{"compound": "PbSn", "space_group": "I-4m2", "method": "r²SCAN", "conventional cell volume [Å³]": 119.9, "number of formula units Z": 2}
{"compound": "GeO₂", "space_group": "#141", "method": "DFT-LDA", "volume of the conventional unit cell [Å³]": 123.7, "number of atoms in the cell": 12, "volume per atom [Å³]": 10.31}